First-principles data

Crystal  Symmetry  Theory  Remark  Result  experimental value
trigonal palladium monocarbide  #143  r²SCAN+rVV10  the magnetic order is undecided  highest magnetic moment on any atom 0.48 Bohr magnetons; spontaneous magnetization 0.17 T; absolute value of the spin polarization at E_F 73 %; lowest energy among non-FM spin configurations, referenced to FM 0.0 meV per magnetic atom  -
V5O6(BO3)  Cmc21  r²SCAN+U  -  highest magnetic moment on any atom 1.52 Bohr magnetons; spontaneous magnetization 0.00 T; lowest energy among non-FM spin configurations, referenced to FM -6 meV per magnetic atom  -
orthorhombic Cu3RuO4  #58  r²SCAN  -  highest magnetic moment on any atom 1.05 Bohr magnetons; spontaneous magnetization 0.13 T; absolute value of the spin polarization at E_F 100 %; lowest energy among non-FM spin configurations, referenced to FM -54 meV per magnetic atom  -
cubic FeRu16Si15  #225  r²SCAN  -  highest magnetic moment on any atom 3.27 Bohr magnetons; spontaneous magnetization 0.10 T  -
triclinic Sn2NbSiS6  #1  r²SCAN+rVV10  -  highest magnetic moment on any atom 0.33 Bohr magnetons; lowest energy among non-FM spin configurations, referenced to FM -7 meV per magnetic atom  -
CuAlCr2Rh2S8  Imm2  r²SCAN  -  highest magnetic moment on any atom 2.66 Bohr magnetons; spontaneous magnetization 0.00 T; lowest energy among non-FM spin configurations, referenced to FM -13 meV per magnetic atom  -
hexagonal Fe3GaSi2  #191  r²SCAN  -  highest magnetic moment on any atom 2.02 Bohr magnetons; spontaneous magnetization 0.00 T; absolute value of the spin polarization at E_F 0.00 %; lowest energy among non-FM spin configurations, referenced to FM -44 meV per magnetic atom  -
monoclinic CuMn2O5  #15  r²SCAN+U+rVV10  -  highest magnetic moment on any atom 2.55 Bohr magnetons; spontaneous magnetization 0.76 T; lowest energy among non-FM spin configurations, referenced to FM -54 meV per magnetic atom  -
CuAl3O6  Pna21  r²SCAN  -  highest magnetic moment on any atom 1.03 Bohr magnetons; spontaneous magnetization 0.00 T; lowest energy among non-FM spin configurations, referenced to FM -4 meV per magnetic atom  -
orthorhombic manganese orthotitanate  #74  r²SCAN+U  -  highest magnetic moment on any atom 4.15 Bohr magnetons; spontaneous magnetization 0.00 T; lowest energy among non-FM spin configurations, referenced to FM -43 meV per magnetic atom  Mn2TiO4 (spinel, Fd-3m): saturation moment per atom 0.071 μB (4.2 K, saturation); Mn2TiO4 (α, P4122): ordered moment 4.8 μB (for Mn, Mn II and Mn III sites, neutron diffraction)
tetragonal BaSr4MoN4  #125  r²SCAN  the magnetic order is undecided  highest magnetic moment on any atom 0.07 Bohr magnetons; spontaneous magnetization 0.06 T; absolute value of the spin polarization at E_F 35 %  -
orthorhombic UFe2Al10  #63  r²SCAN  the magnetic order is undecided  highest magnetic moment on any atom 2.36 Bohr magnetons; spontaneous magnetization 0.00 T; absolute value of the spin polarization at E_F 0.00 %  -
EuSc22HfTe12S24  Pmm2  r²SCANh  the magnetic order is undecided  highest magnetic moment on any atom 6.74 Bohr magnetons; spontaneous magnetization 0.05 T  -
Ho5ZnIn4  P4/mmm  r²SCAN  4f moments left out; the magnetic order is undecided  highest magnetic moment on any atom 0.13 Bohr magnetons; spontaneous magnetization 0.01 T; absolute value of the spin polarization at E_F 5 %; lowest energy among non-FM spin configurations, referenced to FM 2 meV per magnetic atom  -
monoclinic Tl3FeI5  #11  r²SCAN+U+rVV10  the magnetic order is undecided  highest magnetic moment on any atom 3.56 Bohr magnetons; spontaneous magnetization 0.05 T; lowest energy among non-FM spin configurations, referenced to FM -9 meV per magnetic atom  -
tavorite LiCr(PO4)F  -  r²SCAN+rVV10  the magnetic order is undecided  highest magnetic moment on any atom 2.41 Bohr magnetons; spontaneous magnetization 0.42 T; lowest energy among non-FM spin configurations, referenced to FM 0.0 meV per magnetic atom  -
BaMnO4  Pnma  r²SCAN  the magnetic order is undecided  highest magnetic moment on any atom 0.80 Bohr magnetons; absolute value of the spin polarization at E_F 100 %; lowest energy among non-FM spin configurations, referenced to FM 1.2 meV per magnetic atom  -
hexagonal Ti4AgGaC2  #194  r²SCAN  the magnetic order is undecided  highest magnetic moment on any atom 0.11 Bohr magnetons; spontaneous magnetization 0.06 T; absolute value of the spin polarization at E_F 24 %  -
monoclinic Fe2Ni2PdAs4  #8  r²SCAN+rVV10  the magnetic order is undecided  highest magnetic moment on any atom 2.83 Bohr magnetons; spontaneous magnetization 0.45 T; absolute value of the spin polarization at E_F 10 %; lowest energy among non-FM spin configurations, referenced to FM 0.0 meV per magnetic atom  -
tetragonal molybdenum pentoxide  #82  r²SCAN  the magnetic order is undecided  highest magnetic moment on any atom 0.53 Bohr magnetons; spontaneous magnetization 0.03 T; absolute value of the spin polarization at E_F 9 %; lowest energy among non-FM spin configurations, referenced to FM 2 meV per magnetic atom  -
cubic Sc32NiSb31  #229  r²SCAN  -  highest magnetic moment on any atom 0.29 Bohr magnetons; spontaneous magnetization 0.07 T; absolute value of the spin polarization at E_F 48 %  -
monoclinic SrNiHf2O6  #12  r²SCAN+U  -  highest magnetic moment on any atom 1.66 Bohr magnetons; spontaneous magnetization 0.00 T; lowest energy among non-FM spin configurations, referenced to FM -75 meV per magnetic atom  -
FeSiN2  Cc  r²SCAN  -  highest magnetic moment on any atom 3.21 Bohr magnetons; spontaneous magnetization 0.00 T; lowest energy among non-FM spin configurations, referenced to FM -68 meV per magnetic atom  -
monoclinic vanadium(III) oxyfluoride  #11  r²SCAN+U  -  highest magnetic moment on any atom 1.53 Bohr magnetons; spontaneous magnetization 0.64 T; lowest energy among non-FM spin configurations, referenced to FM 2 meV per magnetic atom  -